DFT results

| compound | space group | functional | result |
|---|---|---|---|
| BaAl2Te4 | I422 | r2SCAN meta-GGA | theoretical density 4.61 g/cc; cohesive energy E$_c$ 3.69 eV/atom |
| Pt$_2$KB$_2$ | I4/mmm, #139 | DFT (PBEsol) | theoretical density 8.62 g/cc; DOS at the Fermi level 0.39 per eV per atom |